Computed values

Sb₃GaN₂As₂ (Amm2); vdW-DF-cx; electronic DOS in a window of about ±0.2 eV centered on the Fermi energy 0.183 states/eV per atom
MgHf₂Ga₂ (P4/mbm); DFT (r2SCAN); resistivity–mean free path product along the worst axis 33.3 ×10⁻¹⁶ Ω m²
LaRuGeSi (P2₁/m); DFT (r2SCAN); ΘD (elastic) 355.1 K
BiAuOS (C2/m); r2SCAN+SOC (remark: The undoped crystal's own electrons and holes change the coefficient by 10 μV/K or more up to 10²⁰ per cm³ at 300 K, up to 10²⁰ at 600 K and up to 10²⁰ at 900 K, and the second set's often at heavier doping and lower temperature too. Those values hang on the overlap, and on giving electrons and holes the same relaxation time. r2SCAN can close a real gap. HSE06 gives these bands a gap of 0.03 eV); undoped conductivity-to-relaxation-time ratio in the third most conductive principal direction at 300 K 3.2 ×10¹⁸ per Ω m s; undoped conductivity-to-relaxation-time ratio in the third most conductive principal direction at 600 K 3.9 ×10¹⁸ per Ω m s; undoped conductivity-to-relaxation-time ratio in the third most conductive principal direction at 900 K 4.8 ×10¹⁸ per Ω m s
Co₂Sn₃ (R3̄c); r2SCAN+SOC; spin magnetization 0.20 T
C₈H₂₀N₆O₄S₂ (P1̄); r2SCAN+rVV10; elastic constant C44 9.9 GPa; elastic constant C55 8.5 GPa; elastic constant C66 12.9 GPa; elastic constant C14 1.3 GPa; elastic constant C15 1.6 GPa; elastic constant C16 -4.1 GPa
RhTe (P2₁/c); DFT (r2SCAN); dNN(Rh–Te) 2.62 Å
NiTeSe₂ (R3̄m); DFT (r2SCAN); electric field gradient (EFG) Vzz at nickel nuclei 0.98 ×10²¹ V/m²; (Vxx − Vyy)/Vzz at the Ni site 0.00; Ni quadrupolar coupling constant CQ (absolute value) 3.84 MHz; highest-frequency Ni NQR line 1.92 MHz; electric field gradient (EFG) Vzz at tellurium nuclei 45.0 ×10²¹ V/m²; (Vxx − Vyy)/Vzz at the Te site 0.00
C₅H₃BrN₂S (P2₁/c); r2SCAN+rVV10; heat of formation 0.10 eV/atom
Ni₂TiSi (P6₃/mmc); DFT (r2SCAN); Ti quadrupolar coupling constant CQ (absolute value) 19.4 MHz; highest-frequency Ti NQR line 4.16 MHz; electric field gradient (EFG) Vzz at silicon nuclei 5.25 ×10²¹ V/m²; (Vxx − Vyy)/Vzz at the Si site 0.00
Na2ZnV2O7 (P-421m); r2SCAN+rVV10; heat of formation -2.36 eV/atom
Ca8Zn3CoSi8O28 (P-4); r2SCAN+U; average Bader volume of Ca 12.4 Å³; average Bader volume of Zn 10.0 Å³; average Bader volume of Co 10.7 Å³; average Bader volume of Si 2.9 Å³; average Bader volume of O 16.0 Å³
Cs₃VO(CO₃)(O₂)₂ (Cm); DFT (r2SCAN); phonon free energy Fph(50 K) 72 meV per atom; phonon free energy Fph(100 K) 67 meV per atom; phonon free energy Fph(200 K) 50 meV per atom; phonon free energy Fph(298 K) 25 meV per atom; phonon free energy Fph(600 K) -86 meV per atom; phonon free energy Fph(1000 K) -287 meV per atom
cubic CoSi₂(111)/rhombohedral Bi₂GeTe₄(0001) interface; r2SCAN+rVV10 (remark: this method failed a lab check: work of separation); work of interfacial separation 0.543 J m-2
Rb₂PdF₂Br₂ (Pmm2); GW (G₀W₀@PBEsol); calculated E_gap 3.60 eV
Ru2ZrSn (Fm-3m); DFT (r2SCAN); Ru RMS displacement per axis at 0 K 0.032 Å; Zr RMS displacement per axis at 0 K 0.032 Å; Sn RMS displacement per axis at 0 K 0.031 Å
Au₇InAl₂ (I4/mmm); hybrid DFT (HSE06); calculated E_gap 0.00 eV
Au₃AlSn₂ (Pm); DFT (r2SCAN); unscreened free-carrier plasma energy ħω_p 7.11 eV; lowest bare plasma energy over all polarisations 5.99 eV; lowest plasmon energy 12.20 eV; −ε1/ε2 at 633 nm 1.0; αs (opaque sample) 20 %; daylight transmission at 10 nm thickness 17 %
InGa3PSb3 (Amm2), on the lattice of InGa3PAs3; DFT (r2SCAN); average distance from each atom to its closest neighbor 2.428 Å; average distance from the Sb site to its 4 nearest neighbors 2.545 Å
TiAs₂ (Pnnm); DFT (r2SCAN); net spin moment 0.00 μ_B/atom
Pt(111)/V-ended VB₂(0001); r2SCAN+rVV10; separation between the metal and substrate slabs 2.14 Å
Fe₁₃Ir₃ (P4/mmm), (100)-oriented surface; DFT (r2SCAN); surface energy σ 2.68 J m-2
Ir3PdAl4 (P4/mmm); DFT (r2SCAN); DOS at the Fermi level 0.27 per eV per atom
plumboselite (Pb3SeO5) (Cmc21); HISS; calculated E_gap 3.91 eV